- Ba3Cu4Si2 (C2/m, no. 12): r2SCAN meta-GGA number of 5p electrons per barium atom in filled states 6.0, centroid of the occupied Ba 5p PDOS (EF = 0) -14.17 eV, number of 3d electrons per copper atom in filled states 9.8, centroid of the occupied Cu 3d PDOS (EF = 0) -3.31 eV, number of 3p electrons per silicon atom in filled states 3.9, centroid of the occupied Si 3p PDOS (EF = 0) -2.70 eV
- Ba4In6O13 (Iba2): HSE06 hybrid DFT calculated minimum direct band gap 1.65 eV